compound	symmetry	functional	result
Ru2Si	Pnma	r2SCAN	cell volume 155.9 Å³; number of formula units Z 4
Sc2SeTe2	R-3m	PBE+D3(BJ)	cell volume (hexagonal axes) 388.5 Å³; number of formula units Z 3
La2Cu2AlGa5	Amm2	MACE-MPA-0 (machine-learned potential)	cell volume 393.1 Å³; number of atoms in the cell 20
In4Ga2P3Sb3	Pmm2	PET-MAD-S 1.6 (machine-learned potential)	cell volume (12 atoms) 336.6 Å³; volume per atom 28.05 Å³
Sn2SiGe	Imm2	PET-MAD-S 1.6 (machine-learned potential)	cell volume 449.9 Å³; number of atoms in the cell 16; volume per atom 28.12 Å³
V6WSn	Pm-3	PET-OMat-S (machine-learned potential)	cell volume (8 atoms) 117.9 Å³
GdNiAl3	I4mm	PBEsol	cell volume 176.9 Å³; number of formula units Z 2; volume per atom 17.69 Å³
La2GaAlO6	P4/mbm	PBEsol	cell volume 224.3 Å³; number of formula units Z 2
CdGa5P4	R3m	SevenNet-0 (machine-learned potential)	cell volume (hexagonal axes, Z = 3) 664.7 Å³
fluorite-type NbH2	-	LDA	cell volume (Z = 4) 90.74 Å³
BaMg2AsBi	Cm	PBEsol	cell volume (Z = 2) 297.7 Å³
B2 ScRh	Pm-3m	RPBE	cell volume 34.54 Å³; number of atoms in the cell 2
HfSn2O6	P-31m	r2SCAN+D3(BJ)	cell volume (Z = 1) 108.0 Å³
Ta2Cu3Ni3	P-6m2	r2SCAN	cell volume 101.0 Å³; number of formula units Z 1; volume per atom 12.62 Å³
ordered AlP0.6As0.4	R3m	PET-OMat-S+D3(BJ) (machine-learned potential)	cell volume (hexagonal axes, 30 atoms) 636.7 Å³
cubic CdF2	-	WC	cell volume 157.1 Å³; number of atoms in the cell 12
Li	Im-3m	r2SCAN	cell volume (2 atoms) 42.31 Å³
LiIrAl2	Fm-3m	r2SCAN	cell volume (Z = 4) 216.2 Å³
CuReO4	I-4	HSE06	cell volume 312.9 Å³; number of atoms in the cell 12
TiRu7	P-6m2	BEEF-vdW	cell volume (8 atoms) 113.4 Å³; volume per atom 14.17 Å³
Ca3As2P	P-62m	PET-OMAD-S (machine-learned potential)	cell volume 297.1 Å³; number of formula units Z 2
CdHgSSe	P3m1	PET-OMAD-S (machine-learned potential)	cell volume (4 atoms) 106.8 Å³
Nb3C2	Cmcm	PBEsol	cell volume 246.8 Å³; number of atoms in the cell 20
MgCu	Cmcm	PBEsol	cell volume (8 atoms) 125.2 Å³; volume per atom 15.66 Å³
TaPO5	C2/c	r2SCAN	cell volume (28 atoms) 354.8 Å³; volume per atom 12.67 Å³
Mg4Au3In	R-3m	PBEsol	cell volume (hexagonal axes, 24 atoms) 439.7 Å³
Zn2GeSiP4	I-4	r2SCAN	cell volume (16 atoms) 310.4 Å³
K5AuCl4	C2/m	r2SCAN+rVV10	cell volume (20 atoms) 626.2 Å³; volume per atom 31.31 Å³
ZrSiO4	P21/c	SevenNet-l3i5 (machine-learned potential)	cell volume (12 atoms) 124.3 Å³; volume per atom 10.36 Å³
LaPt3Al2	P6/mmm	rMS-RPBEl	cell volume 108.4 Å³; number of formula units Z 1; volume per atom 18.06 Å³
C4F4S3	P-1	HSE06+D3(BJ)	cell volume 362.6 Å³; number of atoms in the cell 22
TiGa3Si2	Pmmn	r2SCAN	cell volume (Z = 12) 1158 Å³